{"formula": "Ca4Bi2O", "sg": "I4/mmm", "case": "+1.5% biaxial strain in the (100) plane", "xc": "SOGGA11-X", "theoretical minimum direct band gap [eV]": 3.150}
{"formula": "La2SnN2Se2", "sg": "I4/mmm", "xc": "BLYP", "theoretical minimum direct band gap [eV]": 0.283}
{"formula": "ZrS2", "sg": "R-3m", "case": "ε_biax = -2% in the (0001) plane", "xc": "PBE0", "theoretical minimum direct band gap [eV]": 3.259}
{"formula": "BaSrSbBr", "sg": "R3m", "case": "on the lattice of BaSrSbI", "xc": "DSH", "theoretical minimum direct band gap [eV]": 2.345}
{"formula": "AgAuCl4", "sg": "C2/m", "xc": "PBE0-1/3", "theoretical minimum direct band gap [eV]": 3.374, "median photon energy of the optical transitions [eV]": 9.370}
{"formula": "CuHg2AlSe4", "sg": "I-42m", "xc": "GW (G0W0 from HSE06)", "theoretical minimum direct band gap [eV]": 0.836}
{"formula": "Rb2BaZn2S4", "sg": "C2/m", "xc": "HSE06", "theoretical minimum direct band gap [eV]": 3.156}
{"formula": "GaBP2", "sg": "P-4m2", "xc": "rSCAN", "theoretical minimum direct band gap [eV]": 0.987}
{"formula": "Cu2In2Te3S", "sg": "C2", "xc": "PBEsol", "remark": "doubtful: the gap is so narrow that the bands may be crossed or inverted", "theoretical minimum direct band gap [eV]": 0.093}
{"formula": "Ruddlesden–Popper Cs2CdCl4", "sg": "I4/mmm", "xc": "HSE06", "theoretical minimum direct band gap [eV]": 4.955}
{"formula": "GaAl4N5", "sg": "I4/m", "xc": "WC", "theoretical minimum direct band gap [eV]": 3.693}
{"formula": "Li3BiO4", "sg": "I-42m", "xc": "DD-r2SCANH", "theoretical minimum direct band gap [eV]": 3.870}
{"formula": "fcc Ar", "sg": "Fm-3m", "case": "at 6 GPa", "measured": "Ar (fcc, Fm-3m) at ambient pressure: band gap = 14.2 eV", "xc": "HSE06+D3", "theoretical minimum direct band gap [eV]": 11.08}
{"formula": "Ge2ZnO3", "sg": "P21/m", "case": "at the lattice parameters of Sn2ZnO3", "xc": "HLE16", "theoretical minimum direct band gap [eV]": 2.499}
{"formula": "CdHe2TiF6", "sg": "Fm-3m", "xc": "HSE06", "theoretical minimum direct band gap [eV]": 7.056}
{"formula": "NaAu3HfTe4", "sg": "P-43m", "xc": "TPSS", "theoretical minimum direct band gap [eV]": 0.948}
{"formula": "AgAlSiS4", "sg": "C2", "xc": "rSCAN", "theoretical minimum direct band gap [eV]": 2.541}
{"formula": "Mg3HgO4", "sg": "C2/m", "xc": "mBJ", "theoretical minimum direct band gap [eV]": 2.528}
{"formula": "MgYGaO4", "sg": "Imma", "case": "on the lattice of MgScGaO4", "xc": "GW (G0W0 from HSE06)", "theoretical minimum direct band gap [eV]": 5.885}
{"formula": "Ca2Pd2TeSeO12", "sg": "C2", "xc": "HSE03", "theoretical minimum direct band gap [eV]": 3.365, "reciprocal of the direction-averaged inverse hole effective mass [m0]": 3.465}
{"formula": "Pb3Zn5S8", "sg": "P3m1", "case": "on the lattice of Pb3Cd5S8", "xc": "r2SCAN", "theoretical minimum direct band gap [eV]": 0.768}
{"formula": "PbS", "sg": "P21/m", "measured": "PbS (rocksalt, Fm-3m): smallest direct gap = 0.41 eV (300 K)", "xc": "HSE06", "theoretical minimum direct band gap [eV]": 1.566}
{"formula": "InGaSe2", "sg": "P3m1", "xc": "HSE06@PBE", "theoretical minimum direct band gap [eV]": 1.143}
{"formula": "MgHfN2", "sg": "I41/amd", "case": "+3.6% uniaxial strain parallel to [100]", "xc": "HSE06", "theoretical minimum direct band gap [eV]": 1.725}
{"formula": "AgMn2InTe4", "sg": "I-42m", "case": "+1.5% biaxial strain in the (001) plane", "xc": "HSE06", "theoretical minimum direct band gap [eV]": 2.000, "maximum local spin moment [Bohr magnetons]": 4.616, "strain-induced change in total energy [meV atom⁻¹]": 1.839, "average of the two in-plane principal stresses (tension taken as positive) [GPa]": 0.578}
{"formula": "Rb2PbCl6", "sg": "Fm-3m", "xc": "HISS", "theoretical minimum direct band gap [eV]": 2.921}
{"formula": "Bi2In2Sb2S9", "sg": "C2/m", "xc": "HSE06+D3(BJ)", "theoretical minimum direct band gap [eV]": 1.206}
{"formula": "Na3TaF8", "sg": "C2/c", "case": "pressure: 6 GPa", "xc": "LDA", "theoretical minimum direct band gap [eV]": 5.130}
{"formula": "InBrI2", "sg": "P-1", "case": "at 4 GPa", "xc": "evGW@r2SCAN", "theoretical minimum direct band gap [eV]": 2.777}
{"formula": "Al2NP", "sg": "P3m1", "xc": "HSE06", "theoretical minimum direct band gap [eV]": 0.275}
{"formula": "BaPbCdO2Br2", "sg": "Cm", "xc": "revM06", "theoretical minimum direct band gap [eV]": 5.471}
{"formula": "InGa3BP5", "sg": "R3m", "case": "-2.25% biaxial strain in the (11-20) plane, other dimensions held", "xc": "GW (G0W0 from r2SCAN)", "theoretical minimum direct band gap [eV]": 0.850}